compound & space group & method & superconducting critical temperature Tc at μ* = 0.10 [K] & superconducting critical temperature Tc at μ* = 0.16 [K] \\
\hline
SrCuSn2 & Cmcm, #63 & DFT-r2SCAN & 0.76 & 0.18 \\
ScCu4Si2 & P4_2/mnm, #136 & DFT-r2SCAN & 0.26 & 0.00 \\
ordered CoPdAs0.5P0.5 & P4mm, #99 & DFT-r2SCAN & 0.00 & 0.00 \\
beta′-AgZn & Pm-3m & DFT-r2SCAN & 0.35 & 0.00 \\